r2SCAN predicts that Ti3Ru (space group Immm) has a relative spread of the superconducting gap over the Fermi surface (r2SCAN, with any SOC correction) of 87 %, a defect-free London length λL calculated with r2SCAN, including the spin-orbit correction if any of 63 nm, a ξ0 (clean limit, r2SCAN + any SOC correction) of 41 nm, a twice the first moment of the Eliashberg function α²F(ω) of 388.4 meV² and a logarithmic average phonon frequency ω_log in r2SCAN, including any spin-orbit correction of 22.1 meV.